First-principles data

HfTe2 (R-3m, no. 166)
functional: r2SCAN+rVV10
plasmonic figure of merit −ε′/ε″ at 633 nm: 0.32
αs (opaque sample): 58 %
width of the hyperbolic region: 0.04 eV
mean imaginary part of the interband dielectric function from 800 to 2500 nm: 7.8

CdBaGe (P63/mmc, no. 194)
functional: r2SCAN meta-GGA
plasmonic figure of merit −ε′/ε″ at 633 nm: 0.08
αs (opaque sample): 53 %
visible light transmittance of a 10 nm film: 37 %
width of the hyperbolic region: 0.00 eV
mean imaginary part of the interband dielectric function from 800 to 2500 nm: 15